Simulation summary

| compound | symmetry | theory | remark | result |
|---|---|---|---|---|
| LaAl3(BO3)4 | R32 | r2SCAN | - | E above hull 0.0 meV/atom; crystal binding energy relative to isolated atoms 6.74 eV atom⁻¹; density 4.06 g/cc |
| rubidium thallium tungsten fluoride RbTl2WF6 | C2/m | r²SCAN+U | - | E above hull 40 meV/atom; density 6.75 g/cc |
| C12H13NO5 | P21 | r²SCAN+rVV10 | - | E above hull 259 meV/atom; crystal binding energy relative to isolated atoms 4.88 eV atom⁻¹; density 1.52 g/cc |
| barium iron rhodium oxide Ba3Fe2RhO9 | P-3m1 | r²SCAN+U | - | E above hull 15 meV/atom; density 6.53 g/cc |
| Cm(H2PO2)3·H2O | P-1 | r²SCAN+rVV10 | - | E above hull 49 meV/atom; crystal binding energy relative to isolated atoms 4.30 eV atom⁻¹; density 3.67 g/cc; total magnetization 7 μB per formula unit; heat of formation with spin-orbit effects included -1.487 eV atom⁻¹ |
| strontium vanadium oxide Sr3V2O6 | P-1 | r²SCAN+U | - | E above hull 0.0 meV/atom; density 5.25 g/cc |
| BaScPd intermetallic | P4/nmm | r2SCAN | - | E above hull 107 meV/atom; crystal binding energy relative to isolated atoms 3.89 eV atom⁻¹; density 4.84 g/cc |
| PrY3S6 | P21/m | r2SCAN | 4f levels left out | E above hull 0.0 meV/atom; density 4.16 g/cc |
| Y(BH4)3 | Fm-3c | r2SCAN | - | E above hull 0.0 meV/atom; crystal binding energy relative to isolated atoms 3.51 eV atom⁻¹; density 1.33 g/cc |
| F2 H1 N1 O3 Xe1 | Pnma | r²SCAN+rVV10 | - | E above hull 136 meV/atom; crystal binding energy relative to isolated atoms 2.76 eV atom⁻¹; density 3.46 g/cc; heat of formation with spin-orbit effects included -0.588 eV atom⁻¹ |
| CrRuIrAl intermetallic | F-43m | r2SCAN | - | E above hull 0.0 meV/atom; crystal binding energy relative to isolated atoms 5.72 eV atom⁻¹; density 11.58 g/cc; heat of formation with spin-orbit effects included -0.586 eV atom⁻¹ |
| CdInSbTe | R3m | r²SCAN+rVV10 | - | E above hull 17 meV/atom; crystal binding energy relative to isolated atoms 2.66 eV atom⁻¹; density 5.70 g/cc; heat of formation with spin-orbit effects included -0.339 eV atom⁻¹ |